Simulation summary

Ti4AlSiC2 (space group P-6m2, no. 187)
functional: r2SCAN meta-GGA
width of the spectral range with hyperbolic behavior: 0.00 eV
chroma: 2
CIE 1976 lightness (L*): 73
a* value: 2
CIE b*: 0.00
smallest principal plasma frequency ħω_p: 2.89 eV

ordered PtGa0.5Al1.5 (space group Immm, no. 71)
functional: r2SCAN+rVV10
width of the spectral range with hyperbolic behavior: 0.00 eV
chroma: 11
CIE 1976 lightness (L*): 74
a* value: 10
CIE b*: 5
smallest principal plasma frequency ħω_p: 4.53 eV

calcium diantimonide (space group P21/m, no. 11)
functional: r2SCAN meta-GGA
width of the spectral range with hyperbolic behavior: 0.00 eV
chroma: 2
CIE 1976 lightness (L*): 79
a* value: -1
CIE b*: 2
smallest principal plasma frequency ħω_p: 1.10 eV

HfSiTe (space group P4/nmm)
functional: r2SCAN+rVV10
width of the spectral range with hyperbolic behavior: 0.40 eV
chroma: 6
CIE 1976 lightness (L*): 66
a* value: 2
CIE b*: -6
smallest principal plasma frequency ħω_p: 1.27 eV

L12 YIn3
functional: r2SCAN meta-GGA
width of the spectral range with hyperbolic behavior: 0.00 eV
CIE 1976 lightness (L*): 88
smallest principal plasma frequency ħω_p: 6.44 eV
reflectivity R(λ = 633 nm): 73 %

CaMgAg (space group P-62m)
functional: r2SCAN meta-GGA
width of the spectral range with hyperbolic behavior: 0.00 eV
chroma: 5
CIE 1976 lightness (L*): 89
a* value: 2
CIE b*: 4
smallest principal plasma frequency ħω_p: 4.61 eV

AuSb6 (space group R-3)
functional: r2SCAN meta-GGA
width of the spectral range with hyperbolic behavior: 0.00 eV
chroma: 0.00
CIE 1976 lightness (L*): 96
a* value: 0.00
CIE b*: 0.00
smallest principal plasma frequency ħω_p: 8.41 eV

Lu2Pt (space group Pnma, no. 62)
functional: r2SCAN meta-GGA
width of the spectral range with hyperbolic behavior: 0.00 eV
chroma: 6
CIE 1976 lightness (L*): 76
a* value: -3
CIE b*: 5
smallest principal plasma frequency ħω_p: 1.75 eV

Na4AuPb (space group Fmmm)
functional: r2SCAN meta-GGA
width of the spectral range with hyperbolic behavior: 0.00 eV
chroma: 10
CIE 1976 lightness (L*): 78
a* value: -6
CIE b*: -8
smallest principal plasma frequency ħω_p: 2.37 eV

CaMgIn (space group P-62m, no. 189)
functional: r2SCAN meta-GGA
width of the spectral range with hyperbolic behavior: 0.00 eV
chroma: 4
CIE 1976 lightness (L*): 82
a* value: 2
CIE b*: -3
smallest principal plasma frequency ħω_p: 3.46 eV

NbW2MoS8 (space group Pmm2, no. 25)
functional: r2SCAN meta-GGA
width of the spectral range with hyperbolic behavior: 0.19 eV
chroma: 7
CIE 1976 lightness (L*): 66
a* value: 1
CIE b*: -7
smallest principal plasma frequency ħω_p: 0.96 eV

KBaCu4As4 (space group Cmmm, no. 65)
functional: r2SCAN+rVV10
width of the spectral range with hyperbolic behavior: 0.00 eV
chroma: 1
CIE 1976 lightness (L*): 74
a* value: 0.00
CIE b*: -1
smallest principal plasma frequency ħω_p: 3.15 eV

Ca2Cu6As5 (space group I4/mmm, no. 139)
functional: r2SCAN meta-GGA
width of the spectral range with hyperbolic behavior: 0.00 eV
chroma: 5
CIE 1976 lightness (L*): 74
a* value: -1
CIE b*: 5
smallest principal plasma frequency ħω_p: 3.04 eV

CaCdPb2 (space group P4/mmm, no. 123)
functional: r2SCAN meta-GGA
width of the spectral range with hyperbolic behavior: 0.00 eV
chroma: 6
CIE 1976 lightness (L*): 89
a* value: 1
CIE b*: 6
smallest principal plasma frequency ħω_p: 6.83 eV

zirconium monochloride (space group R-3m, no. 166)
functional: r2SCAN+D4
width of the spectral range with hyperbolic behavior: 0.00 eV
chroma: 7
CIE 1976 lightness (L*): 65
a* value: -1
CIE b*: -7
plasmonic quality factor −ε1/ε2 at 633 nm: 0.00

Ba2Mg17 (space group R-3m, no. 166)
functional: r2SCAN meta-GGA
width of the spectral range with hyperbolic behavior: 0.00 eV
chroma: 0.00
CIE 1976 lightness (L*): 91
a* value: 0.00
CIE b*: 0.00
smallest principal plasma frequency ħω_p: 3.17 eV

LiTlC4 (space group Immm, no. 71)
functional: r2SCAN+rVV10
width of the spectral range with hyperbolic behavior: 2.09 eV
chroma: 2
CIE 1976 lightness (L*): 84
a* value: -1
CIE b*: 2
smallest principal plasma frequency ħω_p: 1.42 eV

Cu8Sn (space group I4/mmm, no. 139)
functional: r2SCAN meta-GGA
width of the spectral range with hyperbolic behavior: 0.00 eV
chroma: 15
CIE 1976 lightness (L*): 85
a* value: 8
CIE b*: 12
smallest principal plasma frequency ħω_p: 7.64 eV

pyrite-type palladium diantimonide
functional: r2SCAN meta-GGA
width of the spectral range with hyperbolic behavior: 0.00 eV
chroma: 1
CIE 1976 lightness (L*): 84
a* value: 1
CIE b*: 0.00
smallest principal plasma frequency ħω_p: 2.92 eV

Y2AlGe2 (space group P4/mbm, no. 127)
functional: r2SCAN meta-GGA
width of the spectral range with hyperbolic behavior: 0.00 eV
CIE 1976 lightness (L*): 79
smallest principal plasma frequency ħω_p: 3.03 eV
plasmonic quality factor −ε1/ε2 at 633 nm: 0.00

Pt2ScTe4I (space group P3m1, no. 156)
functional: r2SCAN+rVV10
width of the spectral range with hyperbolic behavior: 0.05 eV
chroma: 6
CIE 1976 lightness (L*): 75
a* value: -5
CIE b*: 3
smallest principal plasma frequency ħω_p: 0.41 eV

SrYB4 (space group P6/mmm, no. 191)
functional: r2SCAN meta-GGA
width of the spectral range with hyperbolic behavior: 0.33 eV
chroma: 12
CIE 1976 lightness (L*): 67
a* value: 3
CIE b*: 11
smallest principal plasma frequency ħω_p: 1.60 eV

LiPdSb (space group F-43m, no. 216)
functional: r2SCAN meta-GGA
width of the spectral range with hyperbolic behavior: 0.00 eV
chroma: 32
CIE 1976 lightness (L*): 92
a* value: -6
CIE b*: 32
smallest principal plasma frequency ħω_p: 7.23 eV

KGaAs (space group P4/nmm, no. 129)
functional: r2SCAN meta-GGA
width of the spectral range with hyperbolic behavior: 0.84 eV
chroma: 11
CIE 1976 lightness (L*): 71
a* value: -10
CIE b*: -5
smallest principal plasma frequency ħω_p: 1.01 eV

BaPt2Sb2 (space group C2/m, no. 12)
functional: r2SCAN meta-GGA
width of the spectral range with hyperbolic behavior: 0.00 eV
chroma: 8
CIE 1976 lightness (L*): 72
a* value: 3
CIE b*: 8
smallest principal plasma frequency ħω_p: 2.41 eV

YGaBr (space group P-3m1, no. 164)
functional: r2SCAN+rVV10
width of the spectral range with hyperbolic behavior: 0.00 eV
chroma: 13
CIE 1976 lightness (L*): 73
a* value: 1
CIE b*: 13
fraction of incident solar radiation absorbed by a flat surface: 61 %

Nb2Se (space group C2/m, no. 12)
functional: r2SCAN meta-GGA
width of the spectral range with hyperbolic behavior: 0.00 eV
chroma: 3
CIE 1976 lightness (L*): 77
a* value: 0.00
CIE b*: 3
smallest principal plasma frequency ħω_p: 2.14 eV

Li2PdSn (space group Fm-3m)
functional: r2SCAN meta-GGA
width of the spectral range with hyperbolic behavior: 0.00 eV
chroma: 8
CIE 1976 lightness (L*): 76
a* value: 5
CIE b*: -6
smallest principal plasma frequency ħω_p: 7.62 eV

sudburyite (PdSb) (space group P63/mmc)
functional: r2SCAN meta-GGA
width of the spectral range with hyperbolic behavior: 0.00 eV
chroma: 11
CIE 1976 lightness (L*): 87
a* value: -3
CIE b*: 11
smallest principal plasma frequency ħω_p: 6.78 eV

Chevrel-phase YMo6S8 (space group R-3, no. 148)
functional: r2SCAN meta-GGA
width of the spectral range with hyperbolic behavior: 0.00 eV
chroma: 5
CIE 1976 lightness (L*): 73
a* value: -1
CIE b*: 5
smallest principal plasma frequency ħω_p: 1.00 eV

Hf2NH2 (space group P-3m1, no. 164)
functional: r2SCAN+rVV10
width of the spectral range with hyperbolic behavior: 0.00 eV
chroma: 10
CIE 1976 lightness (L*): 84
a* value: -2
CIE b*: 10
smallest principal plasma frequency ħω_p: 6.15 eV

SrHg2Al2 (space group I4/mmm, no. 139)
functional: r2SCAN meta-GGA
width of the spectral range with hyperbolic behavior: 0.00 eV
chroma: 2
CIE 1976 lightness (L*): 83
a* value: -1
CIE b*: 1
smallest principal plasma frequency ħω_p: 5.20 eV